Computed values

Within r²SCAN+rVV10, Bi$_{2}$SnO$_{4}$ in No. 14 is found to have a cell volume V (14 atoms) of 237.9 Å³.
Within DFT (PBEsol), ZnIn$_{4}$As$_{4}$S in No. 160 is found to have a cell volume V (hexagonal axes, Z = 3) of 797.1 Å³.
Within DFT (PBEsol), Y$_{6}$GaAlC$_{2}$ in No. 123 is found to have a cell volume V of 223.9 Å³ and a number of formula units Z of 1.
Within DFT (r2SCAN), monoclinic LiYO$_{2}$ is found to have a cell volume V of 207.4 Å³, a number of atoms in the cell of 16 and a volume per atom of 12.96 Å³.